Simulation summary

At the r²SCAN level, TlNbO4 in P2_12_12 shows a density of 7.72 g/cm³, an energy above competing phases of 78 meV/atom and a cohesive energy of 5.27 eV/atom.
At the r²SCAN level, ordered Sn0.5Si0.5O2 in I4_1/amd shows a density of 5.52 g/cm³, an energy above competing phases of 147 meV/atom and a cohesive energy of 5.51 eV/atom.
At the r2SCAN+rVV10 level, InAlSn3N4 in P3m1 shows a density of 5.21 g/cm³, an energy above competing phases of 80 meV/atom, a cohesive energy of 4.33 eV/atom and a states at Fermi level of 0.19 per eV per atom.
According to r²SCAN, MgScCrS4 in Imma has a density of 2.93 g/cm³, an energy above competing phases of 27 meV/atom and a cohesive energy of 4.63 eV/atom.
At the r²SCAN level, C15 NbCo2 in Fd-3m shows a density of 9.434 g/cm³, a mean distance to the nearest neighbour of 2.494 Å, a lattice constant a of 6.670 Å and a mean distance from Nb to its 16 nearest neighbours of 2.796 Å. In the lab, NbCo2 (Fd-3m) shows a = 6.75 Å (MgCu2 type (C15)).
According to r²SCAN, CaAu2Si in P2_1/c has a density of 9.77 g/cm³, an energy above competing phases of 28 meV/atom, a cohesive energy of 4.00 eV/atom and a states at Fermi level of 0.24 per eV per atom.
According to r2SCAN+rVV10, melt-quenched amorphous In2O3–Al2O3 (65 mol% In2O3, 35 mol% Al2O3) (remark: a learned potential made the glass) has a density of 5.775 g/cm³, a Young's modulus of 119.306 GPa, a mean coordination of the cations of 5.254, a mean bond length of 2.048 Å and a formation energy of -2.277 eV/atom.
At the r2SCAN+rVV10 level, amorphous Si85Mg15 oxynitride with 79% N (remark: a learned potential made the glass) shows a density of 2.927 g/cm³, a Young's modulus of 207.932 GPa, a mean coordination of the cations of 4.124, a mean bond length of 1.793 Å and a formation energy of -1.458 eV/atom.
According to r2SCAN+D3(BJ), Sn2TiS2Se4 in P3m1 has a density of 5.138 g/cm³, a mean distance to the nearest neighbour of 2.600 Å, a lattice constant a of 3.694 Å, a lattice constant c of 18.19 Å and a mean distance from the Ti site to its 6 nearest neighbours of 2.536 Å.
At the r2SCAN+rVV10 level, melt-quenched amorphous Hf0.85Sc0.08Si0.07O1.63N0.22 (remark: a learned potential made the glass) shows a density of 8.838 g/cm³, a Young's modulus of 145.183 GPa, a mean coordination of the cations of 6.163, a mean bond length of 2.094 Å and a formation energy of -3.417 eV/atom.
According to r2SCAN+rVV10, Ag2ZnSnTe4 in I-4 has a density of 5.98 g/cm³, an energy above competing phases of 18 meV/atom and a cohesive energy of 2.92 eV/atom.
According to r²SCAN, Hf3NbGa2N2 in P3m1 has a density of 10.97 g/cm³, a mean distance to the nearest neighbour of 2.375 Å, a lattice constant a of 3.180 Å, a lattice constant c of 13.76 Å and a mean distance from the Hf site to its 3 nearest neighbours of 2.223 Å.